CoPb₂ in C2/m by DFT (r2SCAN) (remark: another spin order may be lower) -> total spin moment 1.37 μB/formula unit
Zn₈GaGe₇N₁₆ in P1 by DFT (r2SCAN) -> total spin moment 0.00 μB/formula unit
Rb₂NaCeF₆ in Fm3̄m by HSEsol (remark: the magnetic order is undecided) -> total spin moment 1.0 μB/formula unit
RbKHg2Sb2Te5Se in Pmn21 by r2SCANh -> total spin moment 0.00 μB/formula unit
Cu(HSeO₃)₂ in P2₁/c by r2SCAN+U -> total spin moment 0.00 μB/formula unit
NiBeZn in I4mm by DFT (r2SCAN) -> total spin moment 0.00 μB/formula unit
MgCN₂ in P6₃/mmc by DFT (r2SCAN) -> total spin moment 0.00 μB/formula unit
AlBO₃ in Cc by DFT (r2SCAN) -> total spin moment 0.00 μB/formula unit
Ta3FeRu4 in Pmmm by DFT (r2SCAN) -> total spin moment 0.00 μB/formula unit
Cs₄BeBiAs in P2₁/m by r2SCAN+rVV10 -> total spin moment 0.00 μB/formula unit
Co₄Sn₅ in Pnma by DFT (r2SCAN) -> total spin moment 0.00 μB/formula unit
Sr3BeO4 in Pbcm by r2SCAN+rVV10 -> total spin moment 0.00 μB/formula unit